| formula | space group | case | method | remark | result |
|---|---|---|---|---|---|
| lithium tantalum sulfide (LiTaS3) | C2/m | - | r2SCAN | - | energy above hull 24 meV/atom; cohesive energy 4.89 eV/atom; density 4.71 g/cm³; formation energy with spin-orbit coupling -1.211 eV/atom |
| silver magnesium gallium telluride (AgMg2GaTe4) | I-42m | - | PET-OMat-S (machine-learned potential) | - | lowest optical phonon at the zone centre (negative if imaginary) 37.82 cm⁻¹; mean lattice thermal conductivity at 300 K 2.451 W/(m K); lattice thermal conductivity across the c axis at 300 K 2.451 W/(m K); lattice thermal conductivity along the c axis at 300 K 2.451 W/(m K); mean lattice thermal conductivity at 300 K with a single isotope of each element 2.484 W/(m K) |
| MnPdP | P-62m | spins 120° order | LDA | - | net moment 0.00 μB per atom |
| FeAsO4 | P-1 | - | r2SCAN+U | - | field gradient Vzz (Fe) 2.16 ×10²¹ V/m²; field gradient's asymmetry (Fe) 0.63; field gradient Vzz (As) 4.29 ×10²¹ V/m²; field gradient's asymmetry (As) 0.60; quadrupole coupling size (As) 32.3 MHz; highest NQR line (As) 17.1 MHz |
| Pt(100) [Fm-3m]/HgCdTe2(001) [P-4m2] [zincblende (100)] contact | - | - | r2SCAN+rVV10 with HSE06 band edges | this method failed a lab check: a barrier's change between two metals on one substrate | electron barrier -0.03 eV; hole barrier 0.46 eV |
| tin lead silicide (Sn7Pb7Si2) | P3m1 | - | LAK | - | density of states within about 0.4 eV of the Fermi level 0.178 states/eV per atom |
| scandium vanadium oxide (Sc2V4O9) | P2/c | - | r2SCAN+U | - | electron mass (at 15° from c) 18 m_e; electron mass (at 15° from the normal to the bc plane) 24 m_e |
| rhombohedral AlLaO3 | - | In_i diffusion, 3+ charge state | r2SCAN | The lowest form distorts the whole of the smaller supercell, so paths through it had only the larger one's lighter search | migration barrier (in all three dimensions) 1.32 eV |
| Ti2Ru3RhAl2 intermetallic | I-4m2 | - | PET-MAD-S 1.6 (machine-learned potential) | - | lowest optical phonon at the zone centre (negative if imaginary) 142.1 cm⁻¹ |
| a-AlNO (atomic ratio Al:N:O = 42.9:14.3:42.9) | - | oxygen interstitial (O_i), mean over sites, Fermi level at the valence band's top, against O2 molecules | r2SCAN | the same calculation in HSE06 failed its lab check in oxides; a learned potential made the glass | formation energy (charge +1) -1.73 eV; formation energy (charge 0) -0.88 eV; formation energy (charge -1) 0.52 eV; formation energy (charge -2) 1.82 eV |
| GaInPAs | Pmm2 | +0.8% biaxial strain in the (001) plane | HSE06 | - | lattice constant a 4.107 Å; lattice constant b 4.115 Å; lattice constant c 17.33 Å; density 4.941 g/cm³; mean distance to the nearest neighbour 2.476 Å; shortest distance from In to its first shell of neighbours 2.547 Å |
| Rb2Ni(H2P2O7)2·2H2O | P-1 | at 300 K | r2SCAN+U | - | lattice thermal conductivity within one 100 nm grain (b) 0.94 W/(m K) |